orthorhombic Co₃V₂O₈ (Cmc2₁, no. 36) | r2SCAN+U | specific heat (300 K): 0.605 J g⁻¹ K⁻¹
orthorhombic-I HfO2 (Pbca) | r2SCAN meta-GGA | specific heat (300 K): 0.272 J g⁻¹ K⁻¹
wurtzite ZnS | r2SCAN meta-GGA | specific heat (300 K): 0.465 J g⁻¹ K⁻¹